orthorhombic ScZr2NiAg2Al3 (Amm2, orthorhombic) was studied in r2SCAN, where its worst-axis resistivity scaling figure of merit ρ_0 × λ equals 32.1 ×10⁻¹⁶ Ω m².

Within r2SCAN with spin–orbit coupling, tetragonal Sr5Ag2O8 (I4/mmm, tetragonal) is found to have an E_g (r2SCAN+SOC) of 1.15 eV.

A two-dimensional crystal of Sn3Te2S4 was studied in r2SCAN, where its ionization potential (IP) equals 6.24 eV.

Within r2SCAN, orthorhombic La2Pt3 (Fdd2, orthorhombic) is found to have a Drude plasma energy ħΩ_p of 2.14 eV, a Fermi velocity v_F (rms) of 3.01 ×10⁵ m/s, a ρ_0λ product of 34.6 ×10⁻¹⁶ Ω m², a minimum unscreened plasma frequency of 2.04 eV, a maximum plasma frequency of 2.26 eV and a product of resistivity and electron mean free path along the most favourable axis of 32.2 ×10⁻¹⁶ Ω m².